{"compound": "yttrium zirconium copper telluride (Y₃Zr₃CuTe₂)", "space_group": "P6̄2m", "system": "(101̄0)-oriented surface, Y termination above Te", "method": "r²SCAN", "directionally averaged tensile surface stress [N/m]": 0.3}
{"compound": "MnGaSn intermetallic", "space_group": "I4/mmm", "system": "(001)-oriented surface, Sn termination above Ga", "method": "r²SCAN", "directionally averaged tensile surface stress [N/m]": 1.2}
{"compound": "copper tungsten oxide (CuWO₄)", "space_group": "P1̄", "system": "(100)-oriented surface, O termination above O, CuW, O, O and O", "method": "r²SCAN", "directionally averaged tensile surface stress [N/m]": 0.4}
{"compound": "CuAu-type MgIn(001) slab", "system": "half a layer of In termination above Mg", "method": "r²SCAN", "directionally averaged tensile surface stress [N/m]": 1.2}
{"compound": "Zr₆SiSb₂(101̄0) slab", "space_group": "P6̄2m", "system": "Zr termination above Sb", "method": "r²SCAN", "directionally averaged tensile surface stress [N/m]": 0.8}
{"compound": "HfGeS(101) slab", "space_group": "P4/nmm", "system": "S termination above Ge", "method": "r²SCAN", "directionally averaged tensile surface stress [N/m]": 3.4}
{"compound": "vanadium carbide (V₂C)", "space_group": "Pnma", "system": "(100)-oriented surface, V termination above C", "method": "r²SCAN", "directionally averaged tensile surface stress [N/m]": 2.0}
{"compound": "Ti₂GeSi₃(110) slab", "space_group": "C222₁", "system": "2 Si termination above 2 Ti", "method": "r²SCAN", "directionally averaged tensile surface stress [N/m]": 0.2}
{"compound": "mercury cadmium telluride (HgCdTe₂)", "space_group": "R3m", "system": "(112̄0)-oriented surface, HgCdTe₂ termination above HgCdTe₂", "method": "r²SCAN+rVV10", "directionally averaged tensile surface stress [N/m]": 0.4}
{"compound": "Rh(110) slab", "space_group": "Fm3̄m", "system": "half a layer of Rh termination above Rh", "method": "r²SCAN", "directionally averaged tensile surface stress [N/m]": 2.4}
{"compound": "C₇H₅LaO₇S(100) slab", "space_group": "P1̄", "system": "H (out of 4 H) termination above H, O, O, O, C, 3 H (out of 4 H) and LaO", "method": "r²SCAN+rVV10", "directionally averaged tensile surface stress [N/m]": 0.4}
{"compound": "Y5Ge3C", "space_group": "P63/mcm", "system": "(10-12) surface, ending in half a plane of C over Ge", "method": "r²SCAN", "directionally averaged tensile surface stress [N/m]": -0.5}
{"compound": "HoGa₂ intermetallic", "space_group": "P6/mmm", "system": "(101̄0)-oriented surface, Ga termination above Ho", "method": "r²SCAN", "directionally averaged tensile surface stress [N/m]": 3.1}
{"compound": "palladium cadmium phosphide (Pd₅CdP)", "space_group": "P4/mmm", "system": "(100)-oriented surface, half a layer of Pd₂Cd termination above Pd₃P", "method": "r²SCAN", "directionally averaged tensile surface stress [N/m]": 1.7}
{"compound": "potassium indium telluride (KInTe₂)", "space_group": "I4/mcm", "system": "(110)-oriented surface, half a layer of K termination above Te", "method": "r²SCAN+rVV10", "directionally averaged tensile surface stress [N/m]": 0.1}
{"compound": "FePdTeO₆(100) slab", "space_group": "P4₂nm", "system": "O termination above 2 O", "method": "r²SCAN", "directionally averaged tensile surface stress [N/m]": 1.5}
{"compound": "LaPS(001) slab", "space_group": "Pnma", "system": "S termination above S and La", "method": "r²SCAN", "directionally averaged tensile surface stress [N/m]": 2.3}
{"compound": "Sr₃AlO₄F(100) slab", "space_group": "I4/mcm", "system": "Sr termination above 2 O", "method": "r²SCAN", "remark": "The ionisation energy lies outside the usual range, so it may be wrong; The electron affinity lies outside the usual range, so it may be wrong", "directionally averaged tensile surface stress [N/m]": 0.8}
{"compound": "titanium indium gallium nitride (Ti₄InGaN₂)", "space_group": "P6̄m2", "system": "(0001)-oriented surface, half a layer of In termination above Ti", "method": "r²SCAN", "directionally averaged tensile surface stress [N/m]": 3.7}
{"compound": "BaAlGeF(100) slab", "space_group": "P4/nmm", "system": "BaAlGeF termination above BaAlGeF", "method": "r²SCAN", "directionally averaged tensile surface stress [N/m]": 0.2}
{"compound": "rocksalt CaS(210) slab", "system": "CaS termination above CaS", "method": "r²SCAN", "directionally averaged tensile surface stress [N/m]": 0.5}
{"compound": "calcium antimonide (CaSb₂)", "space_group": "P2₁/m", "system": "(102̄)-oriented surface, Sb termination above Sb and Ca", "method": "r²SCAN+rVV10", "directionally averaged tensile surface stress [N/m]": 0.7}
{"compound": "C₅H₉CdClN₂S₃(1̄11) slab", "space_group": "P1̄", "system": "3 H termination above H", "method": "r²SCAN+rVV10", "directionally averaged tensile surface stress [N/m]": 0.2}
{"compound": "CaMg₂Rh intermetallic", "space_group": "Pnma", "system": "(100)-oriented surface, Ca termination above Rh", "method": "r²SCAN", "directionally averaged tensile surface stress [N/m]": 0.4}